monoclinic YbSiN₂ [P2₁/c]; r²SCAN; m*_DOS (electrons) 0.46 m0; CB effective density of states at room temperature 7.8e+18 cm⁻³; energy separation to the next conduction band 0.42 eV; VB1–VB2 splitting 0.00 eV
RbLiMoO4 [Cc]; r²SCAN; upper limit of the phonon spectrum 936 cm^-1; centroid of the phonon DOS 353 cm^-1; Debye temperature from the mean phonon frequency 677 K; width of the widest forbidden frequency range between phonon bands 326 cm^-1; vibrational zero-point energy 65.6 meV per atom; specific heat cv at 298 K 0.526 J/g·K
monoclinic TcCs₂Br₂Cl₄ [C2/m]; r2SCAN+rVV10; minimum technetium–chlorine bond distance d_min 2.37 Å; minimum technetium–bromine bond distance d_min 2.52 Å; minimum cesium–chlorine bond distance d_min 3.58 Å
orthorhombic VPaO₄ [Cmmm]; r²SCAN; m*_DOS (electrons) 2.2 m0; CB effective density of states at room temperature 7.9e+19 cm⁻³; energy of the next same-spin conduction band above the lowest conduction band 0.86 eV; ΔE from CBM to opposite-spin CBM 0.88 eV; mh 3.3 m0; hole DOS mass mdh 2.1 m0
SrIrPdSn2 [P4/nmm]; r²SCAN; optical reflectivity R at 450 nm 41 %; optical reflectivity R at 550 nm 56 %; optical reflectivity R at 633 nm 62 %; optical reflectivity R at 650 nm 64 %
Mn2O3 [Pnma]; r²SCAN; E_form -2.0 eV/atom; vs expt.: Mn2O3 (phase not stated): formation enthalpy = -971 kJ/mol (298 K)
Ba5Zn2(BO3)4F2 [C2/c], at 300 K; r²SCAN; lattice thermal conductivity κL 1.1 W/(m·K); monoisotopic lattice thermal conductivity 1.1 W/(m·K); lattice thermal conductivity at a crystallite size of 100 nm 0.95 W/(m·K); lattice heat diffusivity 0.53 mm²/s; constant-volume heat capacity 2.07 MJ/(m³ K); Cv-weighted anharmonic phonon linewidth as % of frequency 4.8
orthorhombic Sn₄AgNiSr₂ [Amm2], 119Sn Mössbauer spectroscopy; r²SCAN; mean IS (vs. CaSnO₃ or SnO₂) 1.99 mm/s
cubic InFe₇N₂ [Fm-3m]; HSE06 (remark: doubtful); E_form 0.1 eV/atom
rock-salt PbTe, F_Te center; r2SCAN+rVV10 with HSE06 band edges; trap level Et − Ev (+/−) 0.91 eV; trap depth Ec − Et (+/−) 0.23 eV
rhombohedral Al₇Ge₂P₇ [R3m]; HSE06; calculated band gap 0.9 eV
hexagonal Ti₃Y [P6₃/mmc]; r²SCAN; resistivity × MFP, worst axis 25.8 ×10⁻¹⁶ Ω m²